DFT results

NaLi2AcP2 (P-3m1)
functional: B1WC
average volume per atom: 20 Å^3/atom

CaTiTeO6 (P312), Ti_Ca defect
functional: HSE06
remark: further charges may be stable
(2+/+) thermodynamic transition level above the valence band edge: 2.41 eV
(2+/+) thermodynamic transition level below the conduction band edge: 1.88 eV
(+/0) thermodynamic transition level above the valence band edge: 3.72 eV
(+/0) thermodynamic transition level below the conduction band edge: 0.58 eV

WMn2B (Cmcm)
functional: r2SCAN
average W Bader charge: 0.52 e
average Mn Bader charge: 0.26 e
average B Bader charge: -1.05 e

Ag6SiO4(SO4) (I41/amd)
functional: r2SCAN
average second-order on-site IFC of Ag atoms: 90 N/m
average second-order on-site IFC of Si atoms: 625 N/m
average second-order on-site IFC of S atoms: 1121 N/m
average second-order on-site IFC of O atoms: 292 N/m